{"compound": "AuKS", "space_group": "Cmcm, No. 63", "method": "r²SCAN+rVV10", "quadrupole coupling size (S) [MHz]": 20.3, "highest NQR line (S) [MHz]": 10.2}